Simulation summary

## HfZrTiNi2Pd2As4 (Pm)
HSE06 + spin-orbit coupling results
n_i(300 K): 1.5e+20 per cm³
n_i(600 K): 2.1e+20 per cm³
n_i(900 K): 3.3e+20 per cm³